{"compound": "CaAuAs", "space_group": "F-43m", "method": "GGA-PBEsol", "conventional cell volume [Å³]": 273.1, "number of formula units Z": 4}
{"compound": "Li5Mg3Pt8", "space_group": "Pm-3m", "method": "r²SCAN", "conventional cell volume (Z = 1) [Å³]": 219.2, "volume per atom [Å³]": 13.70}
{"compound": "Al2O3 (aluminum oxide)", "space_group": "R3m, No. 160", "method": "GGA-PBE", "conventional cell volume (hexagonal axes) [Å³]": 139.2, "number of atoms in the cell": 15}
{"compound": "V2Ni3Rh3", "space_group": "Pmmm", "method": "r²SCAN", "conventional cell volume [Å³]": 98.32, "number of atoms in the cell": 8, "volume per atom [Å³]": 12.29}
{"compound": "NaOH·2H2O", "space_group": "Pmm2, No. 25", "method": "r2SCAN+rVV10", "conventional cell volume [Å³]": 76.14, "number of atoms in the cell": 9}
{"compound": "Mg2Cu3SbO6", "space_group": "R-3c, No. 167", "method": "r²SCAN", "conventional cell volume (hexagonal axes) [Å³]": 852.5, "number of atoms in the cell": 72}
{"compound": "Cd2SSe", "space_group": "P3m1, No. 156", "method": "WC", "conventional cell volume [Å³]": 213.1, "number of formula units Z": 2, "volume per atom [Å³]": 26.63}
{"compound": "CH4", "space_group": "I-43m, No. 217", "method": "HSE06+D3", "remark": "doubtful: two programs disagree under rev-vdW-DF2", "conventional cell volume [Å³]": 93.73, "number of formula units Z": 2, "volume per atom [Å³]": 9.373}